Within r²SCAN, monoclinic Sr3RuO6 (P2_1/c, no. 14) is found to have a worst-axis ρ_0λ of 239 ×10⁻¹⁶ Ω m² and a degree of transport spin polarisation of 100 %.